Calculated properties

## tetragonal HfTiSn4 [I422, No. 97]
PET-OMat-S (machine-learned potential) results
conventional cell volume (12 atoms): 288.7 Å³